monoclinic Zr$_{3}$AsTe$_{3}$ in P2$_{1}$/m, No. 11 | r²SCAN+rVV10 | conventional cell volume: 363.0 Å³ | number of formula units Z: 2 | volume per atom: 25.93 Å³
tetragonal CaLu$_{2}$Au$_{3}$ in P4/mmm, No. 123 | DFT (r2SCAN) | conventional cell volume (Z = 1): 133.4 Å³
ZnGaAl2SiN5 in P21 | hybrid DFT (HSE06) | conventional cell volume: 421.6 Å³ | number of atoms in the cell: 40 | volume per atom: 10.54 Å³
orthorhombic MoRu$_{3}$NiSi$_{7}$ in Pmm2, No. 25 | PET-OMat-S (machine-learned potential) (remark: doubtful: it relaxed to a cell whose proportions differ from the given one's by over 8%) | conventional cell volume (12 atoms): 181.4 Å³ | volume per atom: 15.12 Å³
orthorhombic HfZr$_{3}$C$_{4}$ in Cmmm, No. 65 | MACE-MPA-0 (machine-learned potential) | conventional cell volume (16 atoms): 209.0 Å³
tetragonal Ti$_{2}$ZnSb$_{3}$ in P$\bar{4}$m2, No. 115 | DFT (r2SCAN) | conventional cell volume (6 atoms): 121.3 Å³ | volume per atom: 20.21 Å³
monoclinic NbCu in P2/m, No. 10 | HISS | conventional cell volume: 89.01 Å³ | number of formula units Z: 3
monoclinic W$_{7}$MoSi$_{16}$O$_{48}$ in C2, No. 5 | r²SCAN+U | conventional cell volume: 1777 Å³ | number of atoms in the cell: 144
tetragonal Ba$_{2}$Fe$_{2}$OSe$_{2}$F$_{2}$ in I4/mmm, No. 139 | DFT (PBEsol) | conventional cell volume: 329.3 Å³ | number of atoms in the cell: 18
tetragonal Sr$_{2}$NiTaO$_{6}$ in I4/m, No. 87 | r²SCAN+U | conventional cell volume: 241.4 Å³ | number of formula units Z: 2 | volume per atom: 12.07 Å³
Fr2TeCl6 in Fm-3m | PET-MAD-S 1.6 (machine-learned potential) | conventional cell volume (36 atoms): 1136 Å³
trigonal Sn$_{2}$Ge$_{3}$Si$_{3}$ in P3m1, No. 156 | DFT (LDA) | conventional cell volume: 188.0 Å³ | number of atoms in the cell: 8